Q: What does LDA give for AgInTe2 chalcopyrite?
A: The unit cell volume is 512.2 Å³ and the number of formula units Z is 4.

Q: What does mBEEF give for ordered Hf0.5Zr0.5B2 [#191]?
A: The unit cell volume (6 atoms) is 59.50 Å³.

Task: estimate the LDA result for Pb2CdSeTe2 [I4/mmm].
Answer: unit cell volume (Z = 2) 349.3 Å³

Task: estimate the r²SCAN result for TiNbGeC [#187].
Answer: unit cell volume 110.3 Å³, number of formula units Z 2 and volume per atom 13.78 Å³

Task: estimate the PBEsol result for ordered Mg0.5Zn0.5Te [#62].
Answer: unit cell volume (16 atoms) 571.3 Å³

Task: estimate the PBEsol result for Ba2As [I4/mmm].
Answer: unit cell volume (12 atoms) 428.0 Å³

Task: estimate the rev-vdW-DF2 result for rhombohedral graphite (C) [#166].
Answer: unit cell volume (hexagonal axes, 6 atoms) 52.51 Å³

Task: estimate the HSE06 result for MnOsAl [P4/nmm].
Answer: unit cell volume (Z = 2) 74.64 Å³

Q: What does PBEsol give for AlGa2PSb2 [#119]?
A: The unit cell volume is 308.7 Å³ and the number of atoms in the cell is 12.

Task: estimate the MACE-MPA-0 (machine-learned potential) result for Sc2TaNbO8 (scandium tantalum niobium oxide) [#3].
Answer: unit cell volume 144.2 Å³ and number of atoms in the cell 12

Q: What does PET-MAD-S 1.6+D3(BJ) (machine-learned potential) give for Hf3TiO8 [P-4m2]?
A: The unit cell volume (12 atoms) is 128.8 Å³ and the volume per atom is 10.73 Å³.

Task: estimate the r2SCAN+rVV10 result for MgMn3Te4 (magnesium manganese telluride) [#51].
Answer: unit cell volume 393.8 Å³, number of atoms in the cell 16 and volume per atom 24.61 Å³

Q: What does r2SCAN+rVV10 give for Pu2TeCl2 [#166]?
A: The unit cell volume (hexagonal axes, 15 atoms) is 448.1 Å³.

Q: What does r2SCANh give for TlBaTiTaO6 [R3m]?
A: The unit cell volume (hexagonal axes) is 396.0 Å³ and the number of formula units Z is 3.

Task: estimate the PET-MAD-S 1.6 (machine-learned potential) result for SnO2 (tin oxide) [#154].
Answer: unit cell volume (Z = 3) 151.1 Å³

Q: What does PBEsol give for GeTi2O6 [#21]?
A: The unit cell volume (Z = 2) is 338.4 Å³.